CuYTeS (P2_1/c) by DFT-r2SCAN → shortest Cu–S bond length 2.28 Å, shortest Cu–Te bond length 2.59 Å, shortest Y–S bond length 2.78 Å
Pm2NdNa3S6 (C2/m) by DFT-r2SCAN → shortest Pm–S bond length 2.83 Å, shortest Nd–S bond length 2.85 Å, shortest Na–S bond length 2.94 Å
Fe2CdI6Cl2 (P-3) by r2SCAN+U+rVV10 → shortest Fe–Cl bond length 2.15 Å, shortest Fe–I bond length 2.59 Å, shortest Cd–I bond length 2.99 Å
Ti3Er2Si4 (P4_12_12) by DFT-r2SCAN → shortest Si–Si distance 2.48 Å, shortest Ti–Si bond length 2.55 Å, shortest Er–Si bond length 2.81 Å
C4H10CuN12 (P2_1/c) by r2SCAN+rVV10 → shortest N–H bond length 1.03 Å, shortest C–H bond length 1.09 Å, shortest N–N distance 1.30 Å, shortest C–N bond length 1.33 Å, shortest Cu–N bond length 1.93 Å
Pt4Rh4Mo (I4/mmm) by DFT-r2SCAN → shortest Pt–Pt distance 2.69 Å, shortest Mo–Rh bond length 2.72 Å
TaCuSi (Pnma) by DFT-r2SCAN → shortest Cu–Si bond length 2.33 Å, shortest Ta–Si bond length 2.64 Å
Mo2NiK2O8 (Cmce) by r2SCAN+U → shortest Mo–O bond length 1.75 Å, shortest Ni–O bond length 2.00 Å, shortest K–O bond length 2.60 Å
ScTaP (Pnma) by DFT-r2SCAN → shortest Ta–P bond length 2.54 Å, shortest Sc–P bond length 2.72 Å
AlCu (Cm) by DFT-r2SCAN → shortest Cu–Al bond length 2.54 Å
Y3Si2O6Cl5 (C2/m) by DFT-r2SCAN → shortest Si–O bond length 1.61 Å, shortest Y–O bond length 2.21 Å, shortest Y–Cl bond length 2.65 Å
MgLaB (Cmcm) by DFT-r2SCAN → shortest B–B distance 1.67 Å, shortest La–B bond length 2.81 Å, shortest Mg–Mg distance 3.06 Å
Bi2In2La5 (Cmce) by r2SCAN+rVV10 → shortest In–In distance 2.98 Å, shortest La–Bi bond length 3.36 Å
In3Ag8 (C2/m) by DFT-r2SCAN → shortest Ag–In bond length 2.93 Å, shortest Ag–Ag distance 2.94 Å
SnAuEu (Imm2) by DFT-r2SCAN → shortest Au–Sn bond length 2.76 Å, shortest Eu–Au bond length 3.22 Å, shortest Eu–Sn bond length 3.30 Å
Sr2CeZnS5 (Cmc21) by DFT-r2SCAN → shortest Zn–S bond length 2.25 Å, shortest Ce–S bond length 2.65 Å, shortest Sr–S bond length 2.96 Å
LaBaSi4N7 (P6_3mc) by DFT-r2SCAN → shortest Si–N bond length 1.70 Å, shortest La–N bond length 2.44 Å, shortest Ba–N bond length 3.03 Å
Ga3ZnSc4 (R-3m) by DFT-r2SCAN → shortest Sc–Ga bond length 2.83 Å, shortest Sc–Zn bond length 2.89 Å
Na2MgZr2Se6 (C2/m) by r2SCAN+rVV10 → shortest Zr–Se bond length 2.69 Å, shortest Mg–Se bond length 2.74 Å, shortest Na–Se bond length 2.94 Å
Pd3Rh3Sc2 (Pmmm) by DFT-r2SCAN → shortest Sc–Rh bond length 2.75 Å, shortest Rh–Pd bond length 2.76 Å, shortest Pd–Pd distance 2.78 Å
PtRhMg4La2 (Amm2) by DFT-r2SCAN → shortest Mg–Rh bond length 2.75 Å, shortest La–Rh bond length 2.76 Å, shortest Mg–Pt bond length 2.80 Å, shortest La–Pt bond length 2.96 Å
Nb14WPt (Cmmm) by DFT-r2SCAN → shortest Nb–W bond length 2.77 Å, shortest Nb–Nb distance 2.79 Å, shortest Nb–Pt bond length 2.81 Å
SnNiHf10Sb4 (I422) by DFT-r2SCAN → shortest Hf–Hf distance 2.77 Å, shortest Ni–Sn bond length 2.77 Å, shortest Hf–Ni bond length 2.85 Å, shortest Hf–Sb bond length 2.90 Å
Cu4Zr2ScSi4 (Immm) by DFT-r2SCAN → shortest Cu–Si bond length 2.35 Å, shortest Sc–Si bond length 2.79 Å, shortest Zr–Si bond length 2.83 Å